orthorhombic LaMgRbS3 in Cmcm | r2SCAN with spin–orbit coupling | valence spin splitting: 0.00 meV | valence spin splitting coefficient α: 0.00 eV Å | conduction spin splitting: 0.00 meV | conduction spin splitting coefficient α: 0.00 eV Å
P4/nmm NaMgAs(001) with a Fm-3m ThSe(100) overlayer | r2SCAN+rVV10 (remark: this method failed a lab check: work of separation) | work of separation: 0.86 J/m²
orthorhombic GeHfSiTa2 in Pmc2_1 | MS2 (remark: doubtful: it includes the strain energy of another functional's geometry) | energy of formation: -0.53 eV per atom
tetragonal InSe2Tl in I4/mcm, electrons | HSE06 with spin–orbit coupling | Seebeck coefficient at 300 K (doping 1e+18 per cm³): -383 μV/K | Seebeck coefficient at 300 K (doping 1e+19 per cm³): -196 μV/K | Seebeck coefficient at 300 K (doping 1e+20 per cm³): -68 μV/K
AgGa5Te8 in C2 | HSE06 with spin–orbit coupling | undoped Seebeck coefficient with scattering by density of states (300 K): -787 μV/K | undoped Seebeck coefficient with scattering by density of states (600 K): -455 μV/K | undoped Seebeck coefficient with scattering by density of states (900 K): -320 μV/K
triclinic Ba2MoO6Sm in P-1 | HSE06 | electronic permittivity: 4.60 | refractive index: 2.14 | birefringence: 0.032 | reflectance below the gap: 0.132 | electronic polarisability: 20.0 Å³ per formula unit
tetragonal CuGa2LiSe4 in I-42m | r2SCAN | volume: 22.3 Å³ per atom
tetragonal AuCTi2Zr in P4/mmm | r2SCAN | shear modulus: 111 GPa | Young's modulus: 274 GPa | Poisson ratio: 0.24 | density: 8.35 g/cm³ | hydrostatic bulk modulus: 173 GPa | universal anisotropy index: 0.23